DFT results

compound, symmetry, case, observed, theory, remark, result
Ca2 Cd1 Sb2, "Pnma, orthorhombic", -, -, r²SCAN+rVV10, -, vibrational entropy S_vib at T = 50 K 33.5 J/(mol K); vibrational entropy S_vib at T = 100 K 86.5 J/(mol K); vibrational entropy S_vib at T = 200 K 161.0 J/(mol K); vibrational entropy S_vib at T = 298 K 208.0 J/(mol K); vibrational entropy S_vib at T = 600 K 294.0 J/(mol K); vibrational entropy S_vib at T = 1000 K 357.0 J/(mol K)
Sr-hardystonite (Sr2ZnSi2O7), -, -, -, r²SCAN, -, "CV,m at 50 K 41 J/(mol K); CV,m at 100 K 100 J/(mol K); CV,m at 200 K 172 J/(mol K); CV,m at 298 K 214 J/(mol K); CV,m at 600 K 268 J/(mol K); CV,m at 1000 K 287 J/(mol K)"
Co4 Si10 Y5, "P4/mbm, tetragonal", -, -, r²SCAN, -, energy above the convex hull 60 meV per atom; cohesive energy (E_coh) 5.21 eV atom⁻¹; density of states at the Fermi level 0.43 per eV per atom; Sommerfeld parameter γ from the bare DOS at EF 19.2 mJ/(mol K²); crystal density 5.13 g/cm³
As1 Cr1 O6 Pa1, "P-31c, trigonal", -, -, r²SCAN+U, -, energy above the convex hull 339 meV per atom; density of states at the Fermi level 0.08 per eV per atom; Sommerfeld parameter γ from the bare DOS at EF 1.71 mJ/(mol K²); crystal density 7.24 g/cm³; E_form (SOC) -2.344 eV atom⁻¹
Si1 Sn2 Ti3 Zr3, "P-62m, hexagonal", -, -, PBEsol+DMFT, -, Sommerfeld coefficient γ 12.195 mJ/(mol K²)
As1 La1 O1 Ru1, "P4/nmm, tetragonal", -, -, r²SCAN, -, energy above the convex hull 0.0 meV per atom; cohesive energy (E_coh) 6.08 eV atom⁻¹; density of states at the Fermi level 0.21 per eV per atom; Sommerfeld parameter γ from the bare DOS at EF 2.00 mJ/(mol K²); crystal density 7.54 g/cm³
Heusler Ru2TiSn, "Fm-3m, cubic", -, -, r²SCAN, -, "CV,m at 50 K 16.8 J/(mol K); CV,m at 100 K 54.4 J/(mol K); CV,m at 200 K 84.4 J/(mol K); CV,m at 298 K 92.4 J/(mol K); CV,m at 600 K 98.0 J/(mol K); CV,m at 1000 K 99.2 J/(mol K)"
As1 Bi1 Se2 Te1, "R3m, rhombohedral", -, -, r²SCAN+rVV10, -, vibrational entropy S_vib at T = 50 K 39.5 J/(mol K); vibrational entropy S_vib at T = 100 K 98.0 J/(mol K); vibrational entropy S_vib at T = 200 K 175.0 J/(mol K); vibrational entropy S_vib at T = 298 K 223.0 J/(mol K); vibrational entropy S_vib at T = 600 K 309.0 J/(mol K); vibrational entropy S_vib at T = 1000 K 372.5 J/(mol K)
Y3Au2Ga3, Cmcm, -, -, r²SCAN, -, energy above the convex hull 20 meV per atom; cohesive energy (E_coh) 4.33 eV atom⁻¹; density of states at the Fermi level 0.42 per eV per atom; Sommerfeld parameter γ from the bare DOS at EF 8.00 mJ/(mol K²); crystal density 8.43 g/cm³; E_form (SOC) -0.885 eV atom⁻¹
HfVS2Se2, P-3m1, -, -, PBEsol+DMFT, -, Sommerfeld coefficient γ 23.538 mJ/(mol K²)
Ba2Au3ZnBi4, P-4m2, -, -, r²SCAN+rVV10, -, energy above the convex hull 64 meV per atom; cohesive energy (E_coh) 3.31 eV atom⁻¹; density of states at the Fermi level 0.21 per eV per atom; Sommerfeld parameter γ from the bare DOS at EF 5.0 mJ/(mol K²); crystal density 10.31 g/cm³; E_form (SOC) -0.505 eV atom⁻¹
Cu1 Ge2 La2 Ni1, "P-6m2, hexagonal", -, -, PBEsol+DMFT, -, Sommerfeld coefficient γ 5.730 mJ/(mol K²)
Am1 Zn5, "P6/mmm, hexagonal", -, -, r²SCAN, -, energy above the convex hull 0.0 meV per atom; cohesive energy (E_coh) 1.87 eV atom⁻¹; density of states at the Fermi level 0.41 per eV per atom; Sommerfeld parameter γ from the bare DOS at EF 5.88 mJ/(mol K²); crystal density 9.14 g/cm³; E_form (SOC) -0.263 eV atom⁻¹
Mo3 Ti4, "Cm, monoclinic", -, -, r²SCAN, -, energy above the convex hull 31 meV per atom; cohesive energy (E_coh) 5.16 eV atom⁻¹; density of states at the Fermi level 1.08 per eV per atom; Sommerfeld parameter γ from the bare DOS at EF 17.85 mJ/(mol K²); crystal density 7.04 g/cm³
Ge1 Mn1 Te4, "P2/m, monoclinic", -, -, r²SCAN+rVV10, -, energy above the convex hull 66 meV per atom; cohesive energy (E_coh) 3.09 eV atom⁻¹; density of states at the Fermi level 0.51 per eV per atom; Sommerfeld parameter γ from the bare DOS at EF 7.14 mJ/(mol K²); crystal density 6.44 g/cm³; E_form (SOC) -0.169 eV atom⁻¹
Ag7In2Ga2, C2/m, -, -, r²SCAN, -, energy above the convex hull 65 meV per atom; cohesive energy (E_coh) 2.75 eV atom⁻¹; density of states at the Fermi level 0.30 per eV per atom; Sommerfeld parameter γ from the bare DOS at EF 7.8 mJ/(mol K²); crystal density 9.04 g/cm³
Ge1 Nd1 Sc1, "I4/mmm, tetragonal", -, -, r²SCAN, -, vibrational entropy S_vib at T = 50 K 12.3 J/(mol K); vibrational entropy S_vib at T = 100 K 40.8 J/(mol K); vibrational entropy S_vib at T = 200 K 84.3 J/(mol K); vibrational entropy S_vib at T = 298 K 112.2 J/(mol K); vibrational entropy S_vib at T = 600 K 163.5 J/(mol K); vibrational entropy S_vib at T = 1000 K 201.6 J/(mol K)
LaFe2Ga, P63/mmc, -, -, PBEsol+DMFT, -, Sommerfeld coefficient γ 123.28 mJ/(mol K²)
Ir1 Nb1 Si2, "Pmc21, orthorhombic", -, -, PBEsol+DMFT, -, Sommerfeld coefficient γ 3.508 mJ/(mol K²)
Cd1 Cr2 O8 Tb1, "I-4m2, tetragonal", -, -, r²SCAN+U, -, energy above the convex hull 27 meV per atom; density of states at the Fermi level 0.08 per eV per atom; Sommerfeld parameter γ from the bare DOS at EF 2.2 mJ/(mol K²); crystal density 5.27 g/cm³; net magnetic moment excluding 4f moments 1 μB per formula unit
WNi7, P-6m2, +1.5% uniaxial strain along [1-100], -, PBEsol+DMFT, -, Sommerfeld coefficient γ 21.872 mJ/(mol K²)
B2 Cr1, "R-3m, rhombohedral", -, B2 Cr1 (P6/mmm): standard entropy 9.32 cal/(mol K) (298 K), "PBEsol, harmonic", -, "edge ratio ν_high/ν_low of the lowest-frequency vibrational band gap calculated with PBEsol (1 if no gap opens) 1; ZPE (PBEsol) 102.2 meV per atom; S_vib (298 K, PBEsol) 29.7 J/(mol K)"
Cr1 Fe1 Te5, "Pnnm, orthorhombic", -, -, "PET-OMat, harmonic, on a structure that the potential relaxed and DFT didn't", -, "ω_upper/ω_lower of the lowest phonon gap (MLIP, 1 if none) 1.27; zero-point vibrational energy (ZPVE) from a machine-learning interatomic potential 26.5 meV per atom; S_vib (298 K, MLIP) 266.7 J/(mol K)"
Ag1 Ni1 Rh1 Ru1, "Cmm2, orthorhombic", -, -, PBEsol+DMFT, -, Sommerfeld coefficient γ 21.516 mJ/(mol K²)
Al2 C2 Hf3 Nb1, "P3m1, trigonal", -, -, PBEsol+DMFT, -, Sommerfeld coefficient γ 6.152 mJ/(mol K²)
Al1 Hf3 Pd1 Pt2 Zn2, "Amm2, orthorhombic", -, -, r²SCAN, -, energy above the convex hull 0.0 meV per atom; cohesive energy (E_coh) 5.44 eV atom⁻¹; density of states at the Fermi level 0.45 per eV per atom; Sommerfeld parameter γ from the bare DOS at EF 9.54 mJ/(mol K²); crystal density 12.85 g/cm³; E_form (SOC) -0.875 eV atom⁻¹
Au3 Mg2 Pd2, "C2/m, monoclinic", -, -, r²SCAN, -, energy above the convex hull 55 meV per atom; cohesive energy (E_coh) 3.63 eV atom⁻¹; density of states at the Fermi level 0.30 per eV per atom; Sommerfeld parameter γ from the bare DOS at EF 4.97 mJ/(mol K²); crystal density 12.24 g/cm³; E_form (SOC) -0.513 eV atom⁻¹
Pd2 Ti5, "I4/mmm, tetragonal", -, -, PBEsol+DMFT, -, Sommerfeld coefficient γ 27.979 mJ/(mol K²)
Sc4PdGa2Al, R-3m, -, -, r²SCAN, -, energy above the convex hull 80 meV per atom; cohesive energy (E_coh) 4.34 eV atom⁻¹; density of states at the Fermi level 0.51 per eV per atom; Sommerfeld parameter γ from the bare DOS at EF 9.68 mJ/(mol K²); crystal density 5.02 g/cm³
Au4 Ca1 La1, "Imm2, orthorhombic", -, -, r²SCAN, -, energy above the convex hull 0.0 meV per atom; cohesive energy (E_coh) 4.11 eV atom⁻¹; density of states at the Fermi level 0.54 per eV per atom; Sommerfeld parameter γ from the bare DOS at EF 7.68 mJ/(mol K²); crystal density 11.54 g/cm³; E_form (SOC) -0.832 eV atom⁻¹
Heusler Co2VGa, -, -, -, r²SCAN, -, energy above the convex hull 0.0 meV per atom; cohesive energy (E_coh) 4.56 eV atom⁻¹; density of states at the Fermi level 0.28 per eV per atom; Sommerfeld parameter γ from the bare DOS at EF 2.60 mJ/(mol K²); crystal density 8.47 g/cm³
amorphous In47Sn31Si22 oxide, -, -, -, r²SCAN+rVV10, a learned potential made the glass, vibrational entropy at room temperature 2.38 k_B per atom; zero-point energy (ZPE) 73.3 meV per atom